Simulation summary

Q: What does GGA-PBEsol give for Na2AgCuTe2 in No. 187?
A: The volume of the conventional unit cell is 148.1 Å³ and the number of formula units Z is 1.

Q: What does r²SCAN give for MnPdN2 in No. 122?
A: The volume of the unit cell (Z = 4) is 177.5 Å³.

Task: estimate the GGA-PBEsol result for CaO2 in No. 63.
Answer: unit-cell volume 166.8 Å³, number of atoms in the cell 12 and volume per atom 13.90 Å³

Task: estimate the GGA-PBE result for Co2NiSi6 in No. 164.
Answer: unit-cell volume 116.4 Å³ and number of formula units Z 1

Task: estimate the SevenNet-0 (machine-learned potential) result for Hg4Se3S in No. 215.
Answer: cell volume 239.0 Å³ and number of formula units Z 1

Q: What does r²SCAN give for W2Ag in No. 69?
A: The volume of the conventional unit cell (12 atoms) is 196.4 Å³.

Task: estimate the r2SCAN+rVV10+SOC result for CaHfF6 in Fm-3m.
Answer: volume of the conventional unit cell 609.6 Å³ and number of atoms in the cell 32

Task: estimate the r2SCAN+SOC result for Pt6SiGe3 in No. 12.
Answer: conventional cell volume (20 atoms) 316.6 Å³